monoclinic BiSbSTe2 (space group C2/m, No. 12) | r2SCAN+D3(BJ) | formation energy per atom -0.24 eV/atom
rhombohedral Mn6TaO12 (space group R-3, No. 148) | HSE06 hybrid DFT | maximum absolute site-projected moment within Mn spheres 3.32 Bohr magnetons
tetragonal TiAu2 (space group I4/mmm, No. 139) | TM | net spin moment 0.14 μB/atom
monoclinic MgZr2Au6 (space group C2/m, No. 12) | r2SCAN meta-GGA | ε_2 at 0.5 eV excluding the intraband (Drude) term 42 | ε_2 at 0.75 eV excluding the intraband (Drude) term 33 | ε_2 at 1 eV excluding the intraband (Drude) term 25 | ε_2 at 1.25 eV excluding the intraband (Drude) term 22 | ε_2 at 1.5 eV excluding the intraband (Drude) term 20 | ε_2 at 2 eV excluding the intraband (Drude) term 19
Rb2U3O8(TeO3)2 (space group P-1), electrons | r2SCAN + spin-orbit coupling (remark: The electrons are so heavy that they may hop rather than move in bands, which the calculation assumes) | 900 K Seebeck coefficient when doped to 1e+18 carriers per cubic centimeter -858 μV/K | 900 K Seebeck coefficient when doped to 1e+19 carriers per cubic centimeter -664 μV/K | 900 K Seebeck coefficient when doped to 1e+20 carriers per cubic centimeter -465 μV/K | 900 K Seebeck coefficient when doped to 1e+21 carriers per cubic centimeter -264 μV/K
interface between crystalline WAlC2 and a-ZrO2, with 7 interfacial O atoms per nm² | r2SCAN meta-GGA (remark: a learned potential made the glass) | vacuum work function of the separated metal slab 5.536 eV
chalcopyrite cadmium tin diarsenide, Mn at infinite dilution | r2SCAN+rVV10 (remark: it replaces Cd) | solution energy E_sol at solute saturation 0.29 eV | relaxation volume ΔV_rel -7.4 Å³ per solute atom | impurity magnetic moment 4.2 Bohr magnetons
Ra2GdCu2CoO7 (space group Pmmm) | r2SCAN+U | conduction-band effective mass along b 0.36 m_0 | electron effective mass along a 1.0 m_0 | electron mass parallel to the c-axis 4.7 m_0
rhombohedral KCrN2 (space group R32, No. 155) | r2SCAN meta-GGA (remark: the magnetic order is undecided) | net spin moment 0.00 μB/atom
monoclinic TiSnO4 (space group Cm, No. 8) | r2SCAN meta-GGA | gravimetric heat capacity at constant volume (298 K) 0.480 J/g·K
(111) cubic PdCu3Al8 surface (space group Pm-3m, No. 221) | r2SCAN meta-GGA | workfunction 4.31 eV
Sr2RhSbO6 (space group P21/c), Rh on Sb's site | r2SCAN with HSE06 band edges (remark: further charges may be stable) | reorganization energy for hole capture by the q = -1 defect 0.21 eV | mean phonon energy of the q → q + 1 hole-capture transition with q = -1 40 meV | Huang–Rhys factor S (lower bound, hole capture, q = -1) 5.3 | spectral width of the emission at T = 300 K (h⁺ capture, initial q = -1) 0.27 eV
tetragonal ScRh4B4 (space group P4_2/nmc, No. 137) | r2SCAN meta-GGA | atomic volume 11.2 Å³ per atom
rhombohedral Sc2AgC (space group R-3m, No. 166) | r2SCAN meta-GGA | principal component of the electric field gradient at the carbon site 0.59 ×10²¹ V/m² | C-site field-gradient asymmetry parameter 0.00
V2Re7 (space group P-3m1) | BLYP | atomic volume 15.3 Å³ per atom
orthorhombic Y3MoC3 (space group Cmcm, No. 63) | r2SCAN meta-GGA | incompressibility 122 GPa
(010) monoclinic Ta3O6N surface (space group Cm, No. 8), Ta3O6N-terminated, with Ta3O6N beneath | r2SCAN meta-GGA | height of occupied surface states above the valence-band maximum (VBM) 0.67 eV | mean in-plane tensile surface stress 2.7 N/m
α-quartz germanium oxide (space group P3_121, No. 152), Al substitutional on Ge adjacent to a Hf substitutional on Ge (Al_Ge–Hf_Ge) | HSE06 hybrid DFT (remark: the host may rearrange around Al_Ge–Hf_Ge(+1)) | association energy (Al_Ge^+1 + Hf_Ge^0 → (Al_Ge–Hf_Ge)^+1, positive if bound) 0.08 eV
monoclinic zinc metasilicate pyroxene, P substitutional on Si (P_Si) | r2SCAN with HSE06 band edges | (0/+1) donor level above the valence band 5.20 eV | (0/+1) donor level below the conduction band 0.34 eV
rhombohedral ZrTi6Sn4 (space group R-3m, No. 166) | r2SCAN meta-GGA | density of states at the Fermi level with spin-orbit coupling 0.59 per eV per atom
monoclinic Ca2YC6 (space group C2/m, No. 12) | r2SCAN meta-GGA | spectral width of the transparent region above the lowest plasmon frequency 1.38 eV | width of the energy window where the principal components of Re ε differ in sign 0.74 eV | C* 41 | lightness in CIE L*a*b* colour space 41 | a* (+ red, − green) 34 | CIE 1976 colour parameter b* 23
tetragonal TiCrRh6 (space group P4/mmm, No. 123) | r2SCAN meta-GGA | formation energy per atom -0.40 eV/atom
tetragonal ordered CdSn0.5Si0.5P2 (space group I-4, No. 82), electron transport | r2SCAN + spin-orbit coupling | maximum power factor divided by relaxation time at 300 K 10 ×10¹⁰ W/(m K² s) | maximum power factor divided by relaxation time at 600 K 34 ×10¹⁰ W/(m K² s) | maximum power factor divided by relaxation time at 900 K 60 ×10¹⁰ W/(m K² s)
orthorhombic strontium metaniobate (space group Pbam, No. 55) | r2SCAN meta-GGA | electron mass parallel to the c-axis 0.38 m_0 | conduction-band effective mass along b 1.6 m_0 | electron effective mass along a 2.3 m_0